crystal, space group, functional, remark, result
Y8C3NSe4, R-3m, r²SCAN, -, permittivity at 633 nm (ε1) 9.1; permittivity at 633 nm (ε2) 5.8
Ag20Ga19Ge27Se34 glass, -, r²SCAN+rVV10, a learned potential made the glass; its conductivities tend to be high, Cahill-Pohl minimum thermal conductivity at 300 K 0.46 W/(m K); Cahill-Pohl minimum thermal conductivity at high temperature 0.47 W/(m K); longitudinal speed of sound 3.34 km/s; transverse speed of sound 1.75 km/s